Computed values

Formula	Symmetry	Theory	Result
strontium zinc bismuth hydride (SrZnBiH)	P3m1, #156	r2SCAN shifted to the HSE06 gap	calculated E_onset − Eg 0.03 eV; photon energy hν at the 10 per micron onset of direct absorption 1.92 eV; 589 nm absorption coefficient due to k-conserving transitions 15 per μm; η_max of an ideal 0.5 μm thick solar cell (direct transitions only) 31.6 %
strontium bismuth oxide (Sr4Bi2O)	I4mm, #107	phonons at Γ and the response to a field (r2SCAN+rVV10)	AMSET input static dielectric constant ε0 21.4; effective polar-mode energy Epo 20 meV